First-principles data

[GFN1-xTB (tight binding)] Ru (Im-3m): E − E_hcp = 567.1 meV atom⁻¹